Simulation summary

According to r2SCAN+rVV10, a Cu₂WS₄/GaGeTe heterobilayer has a binding energy of 12.64 meV/Å², a spacing of 3.452 Å and an interface dipole of 0.108 eV.

At the r2SCAN+rVV10 level, a WS₂/MoSe₂ heterobilayer shows a binding energy of 17.5 meV/Å², a spacing of 3.50 Å and an interface dipole of 0.0104 eV.